Computed values

| Formula | Symmetry | Theory | Electrons per atom (filled shells, Ni 3d) | Band centre from the Fermi level (filled shells, Ni 3d) [eV] | Electrons per atom (filled shells, In 5s) | Band centre from the Fermi level (filled shells, In 5s) [eV] | Electrons per atom (filled shells, In 5p) | Band centre from the Fermi level (filled shells, In 5p) [eV] |
|---|---|---|---|---|---|---|---|---|
| Ca3Ni2In5 | P4/mbm | r²SCAN | 9.0 | -1.60 | 1.3 | -5.64 | 2.6 | -2.51 |